According to r²SCAN, FePdAl2 in P4/mmm has a unit cell volume of 50.82 Å³ and a number of atoms in the cell of 4.
At the r2SCAN+U level, Fe2VO4F in I41/amd shows a unit cell volume (Z = 4) of 416.0 Å³ and a volume per atom of 13.00 Å³.
According to PBEsol, hexagonal La2O3 in P-3m1 has a unit cell volume (Z = 1) of 79.69 Å³.
According to r²SCAN, Fe2Ni9Al in P4/mmm has a unit cell volume of 130.8 Å³ and a number of atoms in the cell of 12.
At the LDA level, InGaAl2N4 in R3m shows a unit cell volume (hexagonal axes) of 279.2 Å³, a number of formula units Z of 3 and a volume per atom of 11.63 Å³.
According to PBE, Rh2S3 in R-3c has a unit cell volume (hexagonal axes) of 496.2 Å³ and a number of atoms in the cell of 30.
According to PET-MAD-S 1.6+D3(BJ) (machine-learned potential), PbGePAs in R3m has a unit cell volume (hexagonal axes, Z = 3) of 353.4 Å³ and a volume per atom of 29.45 Å³.
At the HSE06+D3(BJ) level, tetragonal BiOBr in P4/nmm shows a unit cell volume (6 atoms) of 119.9 Å³.
According to SOGGA, TiRuGe in P-62m has a unit cell volume of 131.2 Å³ and a number of formula units Z of 3.
At the revPBE+D3 level, monoclinic CuO shows a unit cell volume of 86.96 Å³ and a number of formula units Z of 4.
According to optB86b-vdW, monoclinic CrCl3 has a unit cell volume (Z = 4) of 354.2 Å³ and a volume per atom of 22.14 Å³.
At the r²SCAN level, SrThN2 in R-3m shows a unit cell volume (hexagonal axes) of 219.6 Å³, a number of atoms in the cell of 12 and a volume per atom of 18.30 Å³.